PBE gives cubic FeRuSb in No. 216 a formation energy from the elements of 0.09 eV/atom. rSCAN predicts that cubic ordered Zn<sub>0.75</sub>Cd<sub>0.25</sub>O in No. 221 (remark: doubtful: it includes the strain energy of another functional's geometry) has a formation energy from the elements of -1.39 eV/atom. r2SCAN+rVV10 predicts that rhombohedral LaVI<sub>6</sub> in No. 146 has a formation energy from the elements of -1.17 eV/atom. MACE-MPA-0 (machine-learned potential) gives trigonal ordered Nb<sub>0.5</sub>Ta<sub>0.5</sub>N in No. 164 a formation energy from the elements of -1.02 eV/atom. LDA gives tetragonal LiZnGa<sub>2</sub> in No. 123 a formation energy from the elements of -0.19 eV/atom. r2SCAN gives BiAl(BO3)2 in C2 a formation energy from the elements of -2.46 eV/atom. vdW-DF-cx predicts that trigonal BaHgI in No. 164 (ISPIN = 1) has a formation energy from the elements of -1.09 eV/atom. r2SCAN+rVV10 predicts that monoclinic PbCN<sub>2</sub> in No. 11 has a formation energy from the elements of 0.04 eV/atom.